Computed values

Crystal; Space group; System; Theory; Result
Na3LaSc2Se6; C2/m, No. 12; -; HSE06; "calculated E_g^dir 2.90 eV; calculated E_g^SOC 2.31 eV; calculated smallest direct gap including spin–orbit coupling (SOC) 2.86 eV"
Cu2CrScO4; C2/m; -; PBEsol+DMFT; "max. long-lived d moment (PM state) 2.947 Bohr magnetons; largest equal-time local magnetic moment of any d shell 3.081 Bohr magnetons"
LaYTe3; Cmcm; Mg on Y's site; r2SCAN+rVV10 with HSE06 band edges; "acceptor ionization energy (0/−) 0.02 eV; (0/−) CTL below the CBM 0.55 eV"
NaRaTiNbO6; F-43m; -; r²SCAN; "electric field gradient V_zz at Na 0.00 ×10²¹ V/m²; electric field gradient V_zz at Ra 0.00 ×10²¹ V/m²; electric field gradient V_zz at Ti 0.00 ×10²¹ V/m²; electric field gradient V_zz at Nb 0.00 ×10²¹ V/m²; electric field gradient V_zz at O 2.38 ×10²¹ V/m²; η_Q(O) 0.03"